compound  symmetry  theory  cohesive energy with spin-orbit coupling [eV/atom]
K3Zn2IrO6  C2/m  r2SCAN  3.82
Ca2TaWN5  Cmc21  r2SCAN  5.95